BaRhPdSi2 [I-4m2] | r2SCAN meta-GGA | ΔEf: -0.77 eV/atom
Al8Mo3 [C2/m] | r2SCAN meta-GGA | C46: -20.1 GPa
FeYGeSi [Cmcm], double counting: fixed, bands: r2scan, kelvin: 600 | r²SCAN+DMFT at 600 K with a fixed double counting | magnetic-ion character at the poorer band edge in DMFT, set to 0 if gapless or if a wide band determines the gap: 0.00 %
In3Ca4Si [Pmm2] | r2SCAN meta-GGA | shear modulus μ: 21.5 GPa | Young's modulus E: 54.4 GPa | Poisson ratio (ν): 0.27 | density: 3.80 g/cm3 | bulk modulus of elasticity: 38.2 GPa | universal anisotropic index: 1.8
ZnRu2Nb [Fm-3m] | r2SCAN meta-GGA | mean nearest-neighbour (NN) spacing: 2.663 Å | lattice constant a: 6.150 Å | average nearest-neighbor distance at the 8-coordinate Ru site: 2.663 Å
Ga0.3125In0.6875As/Al0.1875In0.8125P interface, coherently strained to (001)-oriented InP | HSE06 + spin-orbit coupling | CBO (Al0.1875In0.8125P − Ga0.3125In0.6875As): 0.659 eV | VBO (Ga0.3125In0.6875As − Al0.1875In0.8125P): 0.539 eV | calculated energy gap of Ga0.3125In0.6875As: 0.477 eV | calculated energy gap of Al0.1875In0.8125P: 1.676 eV
amorphous C62Si38 at 2.324 g/cm³ | r²SCAN+rVV10 (remark: a learned potential made the glass) | elastic modulus: 187.683 GPa | mean bond length ⟨d⟩: 1.830 Å | ΔE_form: 0.461 eV/atom | mean normal stress (positive in compression): -5.817 GPa
Zr2NpF11 [Ibam] | r²SCAN+U | Np spin moment magnitude (with SOC): 3.39 μ_B | net spin magnetic moment including spin–orbit interaction: 3.89 μB per formula unit
Sn3Ni2Sc [I4/mmm] | r2SCAN meta-GGA | imaginary part of the interband dielectric function at 3 eV: 15 | imaginary part of the interband dielectric function at 5 eV: 8.5
ZrNiF6 [R-3] | r²SCAN+U and HSE06 | frequency of the strongest IR mode: 503 cm⁻¹ | intensity of the strongest IR band: 1410 km/mol | sum of IR intensities: 2894 km/mol | wavenumber of the highest-lying longitudinal polar phonon: 653 cm⁻¹
Cu10NiCo5 [Amm2] | EAM (force field) | incompressibility: 129 GPa
TiS2, two-dimensional (2D) nanosheet | r2SCAN meta-GGA | mean nearest-neighbour (NN) spacing: 2.424 Å | thickness between the outermost atoms: 2.806 Å | lattice constant a: 3.424 Å | average nearest-neighbor distance at the 3-coordinate S site: 2.424 Å
WFeZn2O6 [P2_1/c] | r²SCAN+U | magnetization M: 0.00 μ_B/atom
Hf3Ni4 [I4/mmm] | r2SCAN meta-GGA | ΔEf: -0.30 eV/atom
BaMg2Sn [Cmcm] | r2SCAN meta-GGA | magnetization M: 0.00 μ_B/atom
Tl2SeHCl [P2_1/m] | r²SCAN+rVV10 | mean atoms-in-molecules (AIM) basin volume for Tl: 30.0 Å³ | mean atoms-in-molecules (AIM) basin volume for H: 6.9 Å³ | mean atoms-in-molecules (AIM) basin volume for Se: 31.4 Å³ | mean atoms-in-molecules (AIM) basin volume for Cl: 30.8 Å³
GaSr2SiP [P2_1/m], Sr-site Li, at (0.18, 0.25, 0.4) on a 2e lattice site | r²SCAN+rVV10 with HSE06 band edges | transition level ε(0/1-) measured from the VBM: 0.01 eV | transition level ε(0/1-) measured down from the CBM: 0.43 eV
Ba6ZnSnO2 [Imm2] | r2SCAN meta-GGA | cell volume per atom: 32.5 Å3/atom
kröhnkite-type Na2Mn(SO4)2·2H2O | r²SCAN+U | mean-field transition temperature TMF: 7.0 K | Curie–Weiss temperature: -7.1 K
Bi2Pd2Sr [P2_1/m], (010) face, terminated by Bi2Pd2Sr over Bi2Pd2Sr | r²SCAN+rVV10 | surface energy γ: 0.80 J/m^2
film of ZrSiSe(001) [P4/nmm] on Bi4Ge3O12(100) [I-43d] | r²SCAN+rVV10 (remark: this method failed a lab check: work of separation) | interface separation energy: 0.574 J/m^2
Al2In2PAs3 [Cmmm], 4 GPa | r2SCAN meta-GGA | lattice constant a: 7.656 Å | lattice parameter b: 10.70 Å | lattice constant c: 3.792 Å | density: 5.767 g/cm3 | mean nearest-neighbour (NN) spacing: 2.659 Å | distance from indium to the closest atom in its first coordination shell: 2.638 Å
Mn5VO8 [C2/m] | r²SCAN+U | ΔE_hull: 0.0 meV/atom | density: 4.65 g/cm3
ZnLiCsO2 [I-4m2] | AFQMC | cohesive energy of the solid: 3.571 eV/atom
RhMo3Nb4 [Pmmm] | r2SCAN meta-GGA | ωp: 4.95 eV | √⟨v_F²⟩: 4.85 ×10⁵ m/s | ρλ: 11.0 ×10⁻¹⁶ Ω m² | lowest free-carrier plasma energy: 4.34 eV | maximum plasma frequency: 5.26 eV | electrical resistivity times electron mean free path (ρ·λ) for transport along the best axis: 9.94 ×10⁻¹⁶ Ω m²
PdBa4O6 [R-3c] | r2SCAN meta-GGA | electron mass m* in the basal (ab) plane: 4.2 m_0 | conduction-band effective mass along c: 3.6 m_0
I-42m V3S(100) on F-43m GaN(110) | r²SCAN+rVV10 (remark: this method failed a lab check: work of separation) | interface separation energy: 2.86 J/m^2
PbTi2O6 [C2/m], holes | r²SCAN + spin-orbit coupling (remark: The undoped crystal's own electrons and holes change the coefficient by 10 μV/K or more up to 10¹⁸ per cm³ at 900 K, and the second set's often at heavier doping and lower temperature too. Those values hang on the gap, and on giving electrons and holes the same relaxation time. r2SCAN usually makes a gap too narrow. HSE06 gives these bands a gap of 2.24 eV) | maximum power factor divided by relaxation time at room temperature: 26 ×10¹⁰ W/(m K² s) | maximum power factor divided by relaxation time at 600 K: 52 ×10¹⁰ W/(m K² s) | maximum power factor divided by relaxation time at 900 K: 64 ×10¹⁰ W/(m K² s)
AgHfO(PO4) [C2/c], (110) surface, ending in Ag (out of AgP) over O, P (out of AgP) and O | r2SCAN meta-GGA | change in distance of the outermost Ag atoms from the slab midplane on relaxation: -0.33 Å
IrMg4Sr [Pmma] | r2SCAN meta-GGA | ΔEf: -0.26 eV/atom
Ta4BaS8 [P-1] | r²SCAN+rVV10 | minimum tantalum–sulfur bond distance d_min: 2.45 Å | minimum barium–sulfur bond distance d_min: 2.94 Å
Cs2Ni3S4 [P63/mmc], holes | r²SCAN + spin-orbit coupling (remark: The undoped crystal's own electrons and holes change the coefficient by 10 μV/K or more up to 10¹⁹ per cm³ at 900 K, and the second set's often at heavier doping and lower temperature too. Those values, of which some even have their sign reversed, hang on the gap, and on giving electrons and holes the same relaxation time. r2SCAN usually makes a gap too narrow) | thermoelectric power at room temperature and a carrier density of 1e+18 cm⁻³: 683 μV/K | thermoelectric power at room temperature and a carrier density of 1e+19 cm⁻³: 485 μV/K | thermoelectric power at room temperature and a carrier density of 1e+20 cm⁻³: 287 μV/K | thermoelectric power at room temperature and a carrier density of 1e+21 cm⁻³: 97 μV/K